Simulation summary

We ran DFT (PBEsol) on ZrCuAl(101̄0) surface in P6̄2m, no. 189 (film 11.3 angstroms in thickness) and found that its density of states within about 0.2 eV of the Fermi level is 0.804 states/eV per atom.
We ran r2SCAN meta-GGA on Ca₄RhBi in C2/c, no. 15 and found that its log moment slope with log volume is -1.30 and its hydrostatic bulk modulus is 27.3 GPa.
When AgBi₂PdO₆ in R3, no. 146 is calculated with HSE06 hybrid DFT, the calculated band gap is 0.55 eV.
When BaSrCuGe3 in Fmmm is calculated with r2SCAN meta-GGA, the interband ε2 (0.5 eV) is 14, the interband ε2 (0.75 eV) is 18, the interband ε2 (1 eV) is 17, the interband ε2 (1.25 eV) is 15, the interband ε2 (1.5 eV) is 14 and the interband ε2 (2 eV) is 17.
We ran r2SCAN with HSE06 band edges on Li on Sr's site in Sr2YSbO6 in P21/c and found that its transition level above valence band (0/-1) is 1.08 eV and its transition level below conduction band (0/-1) is 4.69 eV.
We ran r2SCAN+rVV10 on Ccce AuSn4(010) on Fd-3m TiW(100) [bcc (100)] and found that its work of separation is 3.04 J/m², its shortest distance across is 2.72 Å and its contact potential is 0.39 eV.
We ran r2SCAN with HSE06 band edges on a crystalline HfTi gate electrode on a-HfO₂, interfacial oxygen 4.5 nm⁻² (remark: a learned potential made the glass; doubtful) and found that its hole barrier is 4.494 eV.
When a neutral yttrium-site vacancy in YSO in Cmce, no. 64 (36-site supercell) is calculated with r2SCAN meta-GGA, the mean outward shift of the defect site's first shell of neighbours is 0.240 Å and the largest shift of a host atom is 0.263 Å.
When Ti₂MnIr₂CuGa₂ in P4̄m2, no. 115 is calculated with r2SCAN meta-GGA, the largest spin moment within a sphere is 3.45 μB.
When a neutral phosphorus-site vacancy (site 1 of 6) in Ga₂B₅P₆Sb in R3m, no. 160 (42-site supercell) is calculated with r2SCAN meta-GGA (remark: doubtful: a label or description may not fit the structure that was computed), the mean outward shift of the defect site's first shell of neighbours is -0.541 Å.
When TiV₈Mo₃ in P3m1, no. 156 is calculated with r2SCAN meta-GGA, the elastic constant (C11) is 317 GPa, the elastic constant (C12) is 155 GPa, the elastic constant (C13) is 166 GPa, the elastic constant (C33) is 272 GPa, the elastic constant (C44) is 71.3 GPa and the elastic constant (C14) is 0.2 GPa.
We ran r2SCAN+rVV10 on RuMo₂Te₄ in P1, no. 1 and found that its hole mass (at 21° from [11−1]) is 0.48 m_e, its hole mass (at 12° from [1−10]) is 1.1 m_e and its hole mass (at 11° from [111]) is 3.2 m_e.
We ran DFT-LDA on Ge3Si in P21/m (-2% biaxial strain in the (001) plane) and found that its energy relative to the unstrained cell is 10.41 meV/atom and its mean in-plane stress, positive in tension is -4.031 GPa.
We ran r2SCAN meta-GGA on Mn₂Ni₃Ga in P3̄m1, no. 164 and found that its net magnetic moment is 1.60 μB/atom.
When SrBi2O6 in P-31m (+2% uniaxial strain along [11-20]) is calculated with r2SCAN meta-GGA, the onset of strong absorption (10 per μm) is 2.758 eV, the reflectance at 589 nm is 16.49 %, the refractive index at 589 nm is 2.363, the extinction coefficient at 589 nm is 0.098, the refractive index at 193 nm is 2.159 and the extinction coefficient at 193 nm is 0.644.
When Sb3Se2 in R-3m (-2.4% biaxial strain in the (0001) plane) is calculated with DFT (PBEsol), the lowest optical phonon at the zone centre (negative if imaginary) is 42.30 cm⁻¹.
When Sc₁₀C₃Bi₄ in I4/mmm, no. 139 is calculated with r2SCAN meta-GGA, the permittivity at 633 nm (ε1) is 4.5 and the permittivity at 633 nm (ε2) is 8.1.
We ran r2SCAN meta-GGA on NiRh₃Ga₂ in P3̄m1, no. 164 and found that its net magnetic moment is 0.31 μB/atom.
When Na₂UO₄ in I4/mmm, no. 139 is calculated with r2SCAN+D3(BJ), the lowest optical phonon at the zone centre (negative if imaginary) is -43.98 cm⁻¹, the mean electronic relative permittivity is 3.575, the long-wavelength refractive index (mean over directions) is 1.891 and the birefringence (extraordinary less ordinary index) is -0.260.
We ran r2SCAN+rVV10 on HfO₂–SiO₂–MgO glass (57 mol% HfO₂, 24 mol% SiO₂, 19 mol% MgO) (remark: a learned potential made the glass) and found that its density is 6.850 g/cm³, its Young's modulus is 119.638 GPa, its mean coordination of the cations is 5.434, its mean bond length is 2.006 Å and its formation energy is -3.417 eV/atom.
We ran DFT (PBEsol) on RuAsSe in P2₁/c, no. 14 (keeping the FeAsSe lattice) and found that its calculated band gap is 0.82 eV.
When nitrogen incorporated on the oxygen sublattice in Nb₂O₂(Se₂O₅)(SeO₃)₂ in Pc, no. 7 (2a site (0.18, 0.01, 0.05), most favorable growth conditions for the defect) is calculated with r2SCAN with HSE06 band edges, the formation energy with Fermi level in mid gap is 3.69 eV.
When LiAgMn₂Br₆ in R3, no. 146 is calculated with r2SCAN+U+rVV10, the mean electron effective mass is 0.34 m_e.
We ran r2SCAN meta-GGA on Si(111)/NiSi₂(111) heterointerface of type B with Sb atoms occupying Si sites (areal density 1.95 × 10¹⁴ cm⁻²) (remark: a nearly equal site gives another shift; a lone dopant may differ; an idealized interface; this method failed its lab check) and found that its shift of the electron barrier (doped less clean) is -0.30 eV.